crystal	symmetry	theory	result
rhombohedral Li₂Cu₃Zn	R3̄m, no. 166	r²SCAN	unit-cell volume (hexagonal axes) 247.5 Å³; number of atoms in the cell 18; volume per atom 13.75 Å³
triclinic Gd₂TaO₅	P1̄, no. 2	r²SCAN	unit-cell volume 656.2 Å³; number of atoms in the cell 48; volume per atom 13.67 Å³
tetragonal Ta₂TiAlN₂	P4/nmm, no. 129	HSE03	unit-cell volume 148.3 Å³; number of atoms in the cell 12; volume per atom 12.36 Å³
orthorhombic W₂MoS₉	Cmmm, no. 65	PET-MAD-S 1.6 (machine-learned potential)	unit-cell volume (Z = 2) 654.3 Å³